a (11-23)-oriented rhombohedral MnSnO6H6 surface (R-3, #148) was studied in r2SCAN+rVV10, where its specific surface energy equals 0.9 J/m². Within DFT-PBEsol, a neutral Ge interstitial in trigonal GaBaGeH (P3m1, #156) (36-atom host supercell, chemical potentials taken from the elemental phases) is found to have an E_f of 3.3 eV. GdAsO3 (P21/c) was studied in DFT-r2SCAN, where its E_VBM − E_VBM(opposite spin) equals 0.05 eV and its E_CBM(opposite spin) − E_CBM equals 0.21 eV. The (10-10) facet of hexagonal Ce2CoSi3 (cerium cobalt silicide) (P6/mmm, #191) (terminated by a half layer of Ce over 2 Si) was studied in DFT-r2SCAN, where its magnetization integrated within the sphere around each topmost Ce atom equals 0.95 μB and its magnetization integrated within the sphere around each topmost Co atom equals 1.19 μB. rhombohedral SrHf4P6O24 (R-3, #148) was studied in DFT-r2SCAN, where its ratio of bulk modulus to shear modulus equals 1.32, its longitudinal speed of sound equals 5.37 km/s, its speed of sound (transverse waves) equals 3.30 km/s, its vm equals 3.64 km/s, its θ_Debye equals 444 K and its lower limit of lattice thermal conductivity equals 1.1 W/m·K. Within r2SCAN+rVV10 with HSE06 band edges, a Ni atom occupying an Al lattice site in rhombohedral AlCdSbS (R3m, #160) is found to have an unpaired-electron count n_unp at a net charge of 0 of 1 and an unpaired-electron count n_unp at a net charge of -1 of 2. cubic CaAg5 intermetallic (F-43m, #216) was studied in PBEsol+D3, where its near-Fermi-level density of states (DOS, window half-width ≈ 0.2 eV) equals 0.449 states/eV per atom. a (111)-oriented monoclinic NiS6F2 surface (C2/m, #12) (terminated by S over S, S (out of SF), S (out of SF) and S, from the bulk band edges) was studied in DFT-HSE06, where its valence band maximum below the vacuum level equals 5.8 eV. Os(0001) (P63/mmc)/HfB2(0001) (P6/mmm) was studied in r2SCAN+rVV10, where its work of separation W_sep equals 5.86 J/m², its minimum interfacial distance equals 2.65 Å and its work function of Os minus that of HfB2 equals 0.663 eV. Within r2SCAN+D3(BJ), the (100) facet of orthorhombic Ca2SnS4 (calcium tin sulfide) (Pbam, #55) (t_film = 10.6 Å) is found to have a surface EA of 4.6 eV. Within DFT-r2SCAN, monoclinic FePSe (P21/c, #14) is found to have a zz component of the Fe electric-field-gradient tensor in its principal axis system of 5.31 ×10²¹ V/m², a η of the EFG at Fe of 0.56, a zz component of the P electric-field-gradient tensor in its principal axis system of -9.44 ×10²¹ V/m², a η of the EFG at P of 0.95, a zz component of the Se electric-field-gradient tensor in its principal axis system of 12.9 ×10²¹ V/m² and a η of the EFG at Se of 0.42. As substituting for Al (next to 9 Al and 5 Ru) in Ru2Al3 (I4/mmm) (1 in 27) was studied in r2SCAN-L, where its near-Fermi-level density of states (DOS, window half-width ≈ 0.4 eV) equals 0.295 states/eV per atom. Within r2SCAN+U, TmFeO3 (Pnma) is found to have a bulk modulus B of 200 GPa. Within DFT-r2SCAN, tetragonal Ca2GaSn4 intermetallic (I4/mmm, #139) is found to have a Ca 3d projected DOS at the Fermi level (states/eV per Ca atom) of 0.36, a Ga 4s projected DOS at the Fermi level (states/eV per Ga atom) of 0.23, a Ga 4p projected DOS at the Fermi level (states/eV per Ga atom) of 0.097, a Sn 5s projected DOS at the Fermi level (states/eV per Sn atom) of 0.045 and a Sn 5p projected DOS at the Fermi level (states/eV per Sn atom) of 0.56. K6Zn3O (C2/m) (on the lattice of K6Hg3O) was studied in MACE-MPA-0 (machine-learned potential) (remark: without LO-TO splitting), where its highest Γ-point phonon frequency equals 245 cm^-1. Within DFT-r2SCAN, hexagonal La2Pd3Zn6 intermetallic (P-62m, #189) is found to have a volume-normalised absorption cross-section of a small spherical particle in water over 400–700 nm of 20 μm²/μm³ and a volume-normalised absorption cross-section of a small spherical particle in water over 700–1350 nm of 4.0 μm²/μm³.